DFT results

MnP2O6 (manganese(II) metaphosphate) [C2/c, monoclinic] was studied in r2SCAN+U, where its constant-volume heat capacity at 50 K equals 21.6 J/(mol K), its constant-volume heat capacity at 100 K equals 56.7 J/(mol K), its constant-volume heat capacity at 200 K equals 109.8 J/(mol K), its constant-volume heat capacity at 298 K equals 143.1 J/(mol K), its constant-volume heat capacity at 600 K equals 190.8 J/(mol K) and its constant-volume heat capacity at 1000 K equals 210.6 J/(mol K).

Within r²SCAN, CaGaF5 [C2/c] is found to have a constant-volume heat capacity at 50 K of 28.0 J/(mol K), a constant-volume heat capacity at 100 K of 72.1 J/(mol K), a constant-volume heat capacity at 200 K of 123.9 J/(mol K), a constant-volume heat capacity at 298 K of 146.3 J/(mol K), a constant-volume heat capacity at 600 K of 166.6 J/(mol K) and a constant-volume heat capacity at 1000 K of 171.5 J/(mol K).

Within r²SCAN, ZnRh2O4 (zinc rhodium oxide) [Fd-3m, cubic] is found to have a constant-volume heat capacity at 50 K of 13.3 J/(mol K), a constant-volume heat capacity at 100 K of 43.4 J/(mol K), a constant-volume heat capacity at 200 K of 97.3 J/(mol K), a constant-volume heat capacity at 298 K of 128.8 J/(mol K), a constant-volume heat capacity at 600 K of 161.0 J/(mol K) and a constant-volume heat capacity at 1000 K of 169.4 J/(mol K).

Within r²SCAN, PbAlIO6 [P312, trigonal] is found to have a constant-volume heat capacity at 50 K of 31.5 J/(mol K), a constant-volume heat capacity at 100 K of 64.8 J/(mol K), a constant-volume heat capacity at 200 K of 123.3 J/(mol K), a constant-volume heat capacity at 298 K of 161.1 J/(mol K), a constant-volume heat capacity at 600 K of 204.3 J/(mol K) and a constant-volume heat capacity at 1000 K of 216.9 J/(mol K).

CdIn2SiAs4 [I-42m, tetragonal] was studied in r2SCAN+rVV10, where its constant-volume heat capacity at 50 K equals 67.2 J/(mol K), its constant-volume heat capacity at 100 K equals 124.8 J/(mol K), its constant-volume heat capacity at 200 K equals 171.2 J/(mol K), its constant-volume heat capacity at 298 K equals 185.6 J/(mol K), its constant-volume heat capacity at 600 K equals 196.0 J/(mol K) and its constant-volume heat capacity at 1000 K equals 198.4 J/(mol K).

TlHoSe2 [R-3m, rhombohedral] was studied in r2SCAN+rVV10, where its constant-volume heat capacity at 50 K equals 53.2 J/(mol K), its constant-volume heat capacity at 100 K equals 81.6 J/(mol K), its constant-volume heat capacity at 200 K equals 94.4 J/(mol K), its constant-volume heat capacity at 298 K equals 97.2 J/(mol K), its constant-volume heat capacity at 600 K equals 99.2 J/(mol K) and its constant-volume heat capacity at 1000 K equals 99.6 J/(mol K).

Within r²SCAN, LaPt2B [P6222, hexagonal] is found to have a constant-volume heat capacity at 50 K of 42.0 J/(mol K), a constant-volume heat capacity at 100 K of 64.8 J/(mol K), a constant-volume heat capacity at 200 K of 80.8 J/(mol K), a constant-volume heat capacity at 298 K of 88.8 J/(mol K), a constant-volume heat capacity at 600 K of 96.4 J/(mol K) and a constant-volume heat capacity at 1000 K of 98.4 J/(mol K).

Within r2SCAN+U, GaTiF6 [P-1, triclinic] is found to have a constant-volume heat capacity at 50 K of 25.6 J/(mol K), a constant-volume heat capacity at 100 K of 74.4 J/(mol K), a constant-volume heat capacity at 200 K of 136.0 J/(mol K), a constant-volume heat capacity at 298 K of 164.0 J/(mol K), a constant-volume heat capacity at 600 K of 188.8 J/(mol K) and a constant-volume heat capacity at 1000 K of 196.0 J/(mol K).

Within r²SCAN, La3Ga5ZrO14 [P321, trigonal] is found to have a constant-volume heat capacity at 50 K of 85 J/(mol K), a constant-volume heat capacity at 100 K of 205 J/(mol K), a constant-volume heat capacity at 200 K of 361 J/(mol K), a constant-volume heat capacity at 298 K of 444 J/(mol K), a constant-volume heat capacity at 600 K of 534 J/(mol K) and a constant-volume heat capacity at 1000 K of 559 J/(mol K).

Within r2SCAN+U, NiCo2SiO4 [Cm, monoclinic] is found to have a constant-volume heat capacity at 50 K of 27.2 J/(mol K), a constant-volume heat capacity at 100 K of 68.0 J/(mol K), a constant-volume heat capacity at 200 K of 120.8 J/(mol K), a constant-volume heat capacity at 298 K of 148.8 J/(mol K), a constant-volume heat capacity at 600 K of 181.6 J/(mol K) and a constant-volume heat capacity at 1000 K of 192.8 J/(mol K).

Ba3Ta2MoO9 [P-3m1, trigonal] was studied in r2SCAN+U, where its constant-volume heat capacity at 50 K equals 61 J/(mol K), its constant-volume heat capacity at 100 K equals 148 J/(mol K), its constant-volume heat capacity at 200 K equals 255 J/(mol K), its constant-volume heat capacity at 298 K equals 306 J/(mol K), its constant-volume heat capacity at 600 K equals 354 J/(mol K) and its constant-volume heat capacity at 1000 K equals 366 J/(mol K).

Within r²SCAN, rhombohedral Mn5Al8 is found to have a constant-volume heat capacity at 50 K of 42 J/(mol K), a constant-volume heat capacity at 100 K of 146 J/(mol K), a constant-volume heat capacity at 200 K of 254 J/(mol K), a constant-volume heat capacity at 298 K of 289 J/(mol K), a constant-volume heat capacity at 600 K of 315 J/(mol K) and a constant-volume heat capacity at 1000 K of 321 J/(mol K).